Simulation summary

1. Pt3Ta in Pmmn, orthorhombic: DFT (r2SCAN) root-mean-square displacement of tantalum atoms along a at 298 K 0.060 angstrom, u_rms(Ta) along b at 298 K 0.058 angstrom, rms displacement of Ta along c at 298 K 0.059 angstrom, root-mean-square displacement of platinum atoms along a at 298 K 0.066 angstrom, u_rms(Pt) along b at 298 K 0.060 angstrom, rms displacement of Pt along c at 298 K 0.061 angstrom
2. B2K3O12Ta3 in P-62m, hexagonal: DFT (r2SCAN) rms displacement of K along c at 298 K 0.109 angstrom, root-mean-square displacement of potassium perpendicular to the c axis at 298 K 0.123 angstrom, rms displacement of Ta along c at 298 K 0.061 angstrom, root-mean-square displacement of tantalum perpendicular to the c axis at 298 K 0.057 angstrom, rms displacement of B along c at 298 K 0.093 angstrom, root-mean-square displacement of boron perpendicular to the c axis at 298 K 0.062 angstrom
3. Bi2Mg4O9 in P-3c1, trigonal: DFT (r2SCAN) rms displacement of Bi along c at 298 K 0.056 angstrom, root-mean-square displacement of bismuth perpendicular to the c axis at 298 K 0.058 angstrom, rms displacement of Mg along c at 298 K 0.076 angstrom, root-mean-square displacement of magnesium perpendicular to the c axis at 298 K 0.070 angstrom, rms displacement of O along c at 298 K 0.077 angstrom, root-mean-square displacement of oxygen perpendicular to the c axis at 298 K 0.072 angstrom
4. cadmium hexacyanoruthenate(II) in P-31m, trigonal: DFT (r2SCAN) rms displacement of Cd along c at 298 K 0.114 angstrom, root-mean-square displacement of cadmium perpendicular to the c axis at 298 K 0.103 angstrom, rms displacement of Ru along c at 298 K 0.078 angstrom, root-mean-square displacement of ruthenium perpendicular to the c axis at 298 K 0.092 angstrom, rms displacement of C along c at 298 K 0.101 angstrom, root-mean-square displacement of carbon perpendicular to the c axis at 298 K 0.109 angstrom